Calculated properties

Zr2O (space group P-3m1, No. 164), (0001) facet by r2SCAN => surface energy per unit area 1.30 J m⁻²
Y2Ge3 (space group Immm, No. 71), (011) facet, top layer half a plane of Ge, then Y by r2SCAN => surface energy per unit area 0.83 J m⁻²
eta-MgZn2 (space group P63/mmc, No. 194), (10-10) facet, top layer half a plane of Zn, then 2 Zn and Mg2Zn by r2SCAN => surface energy per unit area 1.07 J m⁻²
ZnBe3Se4 (space group P-43m, No. 215), (331) facet by r2SCAN => surface energy per unit area 0.70 J m⁻²